DFT results

Calculations on Ba2La3Si7 in P-62m with DFT (r2SCAN) yield an absorptive part of the interband relative permittivity at 0.5 eV of 44, an absorptive part of the interband relative permittivity at 0.75 eV of 29, an absorptive part of the interband relative permittivity at 1 eV of 23, an absorptive part of the interband relative permittivity at 1.25 eV of 18, an absorptive part of the interband relative permittivity at 1.5 eV of 14 and an absorptive part of the interband relative permittivity at 2 eV of 19.

With DFT (r2SCAN), we obtain for SmRhSn in P-62m an absorptive part of the interband relative permittivity at 0.5 eV of 38, an absorptive part of the interband relative permittivity at 0.75 eV of 16, an absorptive part of the interband relative permittivity at 1 eV of 18, an absorptive part of the interband relative permittivity at 1.25 eV of 16, an absorptive part of the interband relative permittivity at 1.5 eV of 21 and an absorptive part of the interband relative permittivity at 2 eV of 20.

Calculations on Sc2MgRh2 in P4/mbm with DFT (r2SCAN) yield an absorptive part of the interband relative permittivity at 0.5 eV of 99, an absorptive part of the interband relative permittivity at 0.75 eV of 74, an absorptive part of the interband relative permittivity at 1 eV of 35, an absorptive part of the interband relative permittivity at 1.25 eV of 23, an absorptive part of the interband relative permittivity at 1.5 eV of 16 and an absorptive part of the interband relative permittivity at 2 eV of 15.

With DFT (r2SCAN), we obtain for Co2ZrAl in Fm-3m an absorptive part of the interband relative permittivity at 3 eV of 19 and an absorptive part of the interband relative permittivity at 5 eV of 11.

With DFT (r2SCAN), we obtain for Rh2IrPt2 in Immm an absorptive part of the interband relative permittivity at 3 eV of 13 and an absorptive part of the interband relative permittivity at 5 eV of 4.1.

With DFT (r2SCAN), we obtain for Sc2HfS4 in Cmmm an absorptive part of the interband relative permittivity at 3 eV of 3.5 and an absorptive part of the interband relative permittivity at 5 eV of 5.9.

With DFT (r2SCAN), we obtain for Sc2MgPd4Al in P4/mmm an absorptive part of the interband relative permittivity at 0.5 eV of 56, an absorptive part of the interband relative permittivity at 0.75 eV of 40, an absorptive part of the interband relative permittivity at 1 eV of 22, an absorptive part of the interband relative permittivity at 1.25 eV of 10, an absorptive part of the interband relative permittivity at 1.5 eV of 5.2 and an absorptive part of the interband relative permittivity at 2 eV of 6.5.

Calculations on Ti2V2Ni in I4/mmm with DFT (r2SCAN) yield an absorptive part of the interband relative permittivity at 0.5 eV of 102, an absorptive part of the interband relative permittivity at 0.75 eV of 69, an absorptive part of the interband relative permittivity at 1 eV of 51, an absorptive part of the interband relative permittivity at 1.25 eV of 37, an absorptive part of the interband relative permittivity at 1.5 eV of 31 and an absorptive part of the interband relative permittivity at 2 eV of 23.